crystal	space group	theory	L*	redness (a*)	b* coordinate in CIELAB colour space	CIELAB chroma C*
AgAu4Zn5	P4/mmm	DFT-r2SCAN	85	2	2	3